Calculated properties

compound, space group, functional, electronic permittivity, ionic permittivity, refractive index, birefringence, reflectance below the gap, electronic polarisability [Å³ per formula unit]
hexagonal SrBaAs2, P-62m, r2SCAN and r2SCAN+rVV10, 7.56, 4.93, 2.75, 0.658, 0.218, 21.8
KZn(HPO4)(H2PO4)·H2O, P-1, DFT (r2SCAN), 2.34, 3.64, 1.53, 0.025, 0.044, 14.9
tetragonal ZnMg14CuO16, P4/mmm, r2SCAN and HSE06, 3.22, 7.35, 1.79, 0.034, 0.081, 30.3
MgBe2Te3, Cc, r2SCAN and r2SCAN+rVV10, 6.28, 1.95, 2.51, 0.009, 0.184, 23.5